Calculated properties

Q: What does DFT (r2SCAN) give for La$_{2}$CuInS$_{5}$ [Cmc2$_{1}$]?
A: The largest phonon frequency in the Brillouin zone is 335 cm-1, the highest LO phonon frequency at Γ is 332 cm-1, the average phonon wavenumber is 175 cm-1, the Debye temperature from the mean phonon frequency is 336 K, the max. phononic bandgap width is 0 cm-1 and the zero-point energy is 32.5 meV per atom.

Task: estimate the DFT (r2SCAN) result for Ti2CuBi3 [P-4m2].
Answer: intensity reflection coefficient at 450 nm 57 %, intensity reflection coefficient at 550 nm 56 %, intensity reflection coefficient at 633 nm 53 % and intensity reflection coefficient at 650 nm 53 %

Task: estimate the DFT (r2SCAN) result for Zr2RhPt5 [Pbam].
Answer: interband contribution to ε$_{2}$ at 0.5 eV 12, interband contribution to ε$_{2}$ at 0.75 eV 20, interband contribution to ε$_{2}$ at 1 eV 16, interband contribution to ε$_{2}$ at 1.25 eV 19, interband contribution to ε$_{2}$ at 1.5 eV 29 and interband contribution to ε$_{2}$ at 2 eV 27

Task: estimate the r2SCAN+rVV10 with HSE06 band edges result for copper germanium sulfide (010) covered by TbHg(110) (remark: this method failed a lab check: a barrier's change between two metals on one substrate; 4f levels left out).
Answer: n-type Schottky barrier 0.250 eV and p-type Schottky barrier 0.980 eV